We ran linear response in r2SCAN on Th2CH3 [P-3m1] and found that its electron-phonon coupling constant λ is 1.06.
We ran linear response in PBEsol on C14 Laves phase Na2Ba [P63/mmc] and found that its electron-phonon coupling constant λ is 0.15.
We ran linear response in PBEsol on Li2BC [R3m] and found that its electron-phonon coupling constant λ is 0.28.
We ran linear response in r2SCAN on AcH2 [Fm-3m] and found that its electron-phonon coupling constant λ is 0.26.
We ran linear response in r2SCAN on NbGa2Al [I4/mmm] and found that its electron-phonon coupling constant λ is 0.09.
When La [R-3m] is calculated with linear response in PBEsol, the electron-phonon coupling constant λ is 1.50. In experiments on La (α, P63/mmc), the electron–phonon coupling constant is 0.76.
When Y2NbRu3 [P63/mmc] is calculated with linear response in PBEsol, the electron-phonon coupling constant λ is 1.02.
When NiAs-type CuSn [P63/mmc] is calculated with linear response in PBEsol, the electron-phonon coupling constant λ is 0.32.
We ran linear response in PBEsol on Zr4CN3 [P4/mmm] and found that its electron-phonon coupling constant λ is 0.61.
When Th3Si4 [P-4m2] is calculated with linear response in PBEsol, the electron-phonon coupling constant λ is 0.56.
When NaCu2P2 [I4/mmm] is calculated with linear response in PBEsol, the electron-phonon coupling constant λ is 0.19.
We ran linear response in PBEsol on hexagonal TiB2 and found that its electron-phonon coupling constant λ is 0.12.